{"formula": "Pt₂ZrGa", "sg": "Fm3̄m", "xc": "r2SCAN meta-GGA", "spectral position of the reflectivity minimum [nm]": 420, "reflectivity at the dip [%]": 33}
{"formula": "Ba₃Ag₄Al₄", "sg": "I4̄3m", "xc": "r2SCAN meta-GGA", "spectral position of the reflectivity minimum [nm]": 420, "reflectivity at the dip [%]": 46}
{"formula": "Sc₄Pt₃", "sg": "R3̄", "xc": "r2SCAN meta-GGA", "spectral position of the reflectivity minimum [nm]": 410, "reflectivity at the dip [%]": 35}
{"formula": "Ag₃Au₃Al₂", "sg": "P6̄2m", "xc": "r2SCAN meta-GGA", "spectral position of the reflectivity minimum [nm]": 570, "reflectivity at the dip [%]": 65}
{"formula": "BaPdInSi₂", "sg": "I4mm", "xc": "r2SCAN meta-GGA", "spectral position of the reflectivity minimum [nm]": 410, "reflectivity at the dip [%]": 45}
{"formula": "Rh2Pd", "sg": "P-3m1", "xc": "r2SCAN meta-GGA", "spectral position of the reflectivity minimum [nm]": 420, "reflectivity at the dip [%]": 74}
{"formula": "Mg2NbRh5B2", "sg": "P4/mbm", "xc": "r2SCAN meta-GGA", "spectral position of the reflectivity minimum [nm]": 570, "reflectivity at the dip [%]": 47}
{"formula": "Ti₃CuAl₃Ge₂", "sg": "P6̄2m", "xc": "r2SCAN meta-GGA", "spectral position of the reflectivity minimum [nm]": 570, "reflectivity at the dip [%]": 46}